MgTiAu6 in C2/m was studied in DFT (r2SCAN), where its unit cell volume (Z = 2) equals 273.4 Å³.
MoPt4Cu in C2/m, #12 was studied in DFT (r2SCAN), where its unit cell volume equals 176.6 Å³ and its number of atoms in the cell equals 12.
Within hybrid DFT (HSE06), Sr2Zn4AlGaGe2 in Amm2, #38 is found to have a unit cell volume of 412.6 Å³ and a number of atoms in the cell of 20.
Within SevenNet-l3i5 (machine-learned potential), Mg3Zn4Te7 in R3m is found to have a unit cell volume (hexagonal axes) of 1330 Å³, a number of formula units Z of 3 and a volume per atom of 31.65 Å³.
IrCoCuAl in F-43m was studied in HISS, where its unit cell volume equals 206.0 Å³ and its number of formula units Z equals 4.
Within DFT (r2SCAN), In3AlP3Sb in R3m is found to have a unit cell volume (hexagonal axes) of 637.1 Å³, a number of atoms in the cell of 24 and a volume per atom of 26.55 Å³.
Within DFT-PBEsol, Ca3ZnO4 in Pm-3m, #221 is found to have a unit cell volume of 101.7 Å³ and a number of atoms in the cell of 8.
Within MACE-MPA-0 (machine-learned potential), Mg2HfSiO6 in R3, #146 is found to have a unit cell volume (hexagonal axes, 30 atoms) of 307.9 Å³ and a volume per atom of 10.26 Å³.